First-principles data

Within r2SCAN with HSE06 band edges, a Ge-on-Sb substitution in marcasite-type RuSb2 (Δμ at the growth limit of lowest defect ΔH_f) (remark: further charges may be stable) is found to have a defect formation energy of the +1 charge state for E_F at the valence band edge of 0.67 eV, a defect formation energy of the 0 charge state for E_F at the valence band edge of 0.88 eV and a defect formation energy of the -1 charge state for E_F at the valence band edge of 0.99 eV.
Within r2SCAN with HSE06 band edges, an O-on-F substitution in trirutile-type F6GeLi2 (4f (0.28, 0.28, 0), growth limit minimizing the defect's ΔH_f) is found to have a defect formation energy of the +1 charge state for E_F at the valence band edge of 0.25 eV, a defect formation energy of the 0 charge state for E_F at the valence band edge of 1.92 eV and a defect formation energy of the -1 charge state for E_F at the valence band edge of 6.59 eV.
Within r2SCAN+rVV10 with HSE06 band edges, a Ge-on-As substitution in AsIn3Se6 (space group P-1, triclinic) (Δμ at the growth limit of lowest defect ΔH_f) (remark: further charges may be stable) is found to have a defect formation energy of the +1 charge state for E_F at the valence band edge of 0.11 eV, a defect formation energy of the 0 charge state for E_F at the valence band edge of 0.76 eV and a defect formation energy of the -1 charge state for E_F at the valence band edge of 1.37 eV.
Within r2SCAN+rVV10 with HSE06 band edges, a Hf-on-Zr substitution in S2Zr (space group P6_3mc, hexagonal) (Δμ at the growth limit of lowest defect ΔH_f) is found to have a defect formation energy of the 0 charge state for E_F at the valence band edge of 0.00 eV.